Task: estimate the r²SCAN result for NbPd8Cu2 [C2/m].
Answer: unit cell volume (Z = 2) 319.7 Å³

Q: What does r²SCAN give for CoRhAs2 [Pmn21]?
A: The cell volume (Z = 2) is 115.8 Å³.

Q: What does GFN1-xTB (tight binding) give for the zirconium tin platinum sulfide Zr$_{2}$SnPtS$_{8}$ [C2/c]?
A: The unit cell volume (Z = 4) is 972.1 Å³.

Task: estimate the r²SCAN result for NbSe [P-43m].
Answer: volume of the unit cell (Z = 4) 153.3 Å³

Q: What does PBEsol give for Cs$_{3}$RbAu$_{4}$ intermetallic [Pm-3m]?
A: The unit cell volume (8 atoms) is 353.6 Å³.

Q: What does non-SCC DFTB (tight binding) give for α-quartz silicon dioxide [P3$_{1}$21]?
A: The volume of the unit cell (9 atoms) is 110.7 Å³.

Q: What does r²SCAN+rVV10 give for the thallium praseodymium mercury telluride TlPrHgTe$_{3}$ [P6$_{3}$mc]?
A: The unit cell volume (Z = 2) is 430.4 Å³.

Q: What does LDA give for Zr$_{6}$MnPb$_{2}$ intermetallic [P-62m]?
A: The cell volume V is 188.3 Å³ and the number of formula units Z is 1.